{"formula": "HfZr₂NbTe₈", "sg": "C2/m, monoclinic", "xc": "rev-vdW-DF2", "DOS near E_F (about ±0.4 eV) [states/eV per atom]": 0.478}
{"formula": "KTiF2Cl2", "sg": "P4/mmm", "xc": "PBEsol", "DOS near E_F (about ±0.4 eV) [states/eV per atom]": 0.401, "spin polarisation near the Fermi level [%]": 95.25, "maximum spin magnetic moment on a single atom [Bohr magnetons]": 0.745}
{"formula": "Pt₄SSe₅Te₂", "sg": "P3m1, trigonal", "case": "iodine atom occupying a tellurium lattice site (ITe) (site 1 of 2), 1-in-6 replacement", "xc": "HSE06+D3(BJ)", "DOS near E_F (about ±0.4 eV) [states/eV per atom]": 0.243}
{"formula": "CoAg₇", "sg": "I4/mmm, tetragonal", "xc": "r2SCAN", "DOS near E_F (about ±0.4 eV) [states/eV per atom]": 0.302, "shear modulus (VRH average) [GPa]": 27.15, "modulus of elasticity (Hill average) [GPa]": 75.15, "maximum spin magnetic moment on a single atom [Bohr magnetons]": 2.065, "Poisson's ratio (Voigt–Reuss–Hill average)": 0.384, "longitudinal wave speed c_L in a polycrystal [km s⁻¹]": 3.776}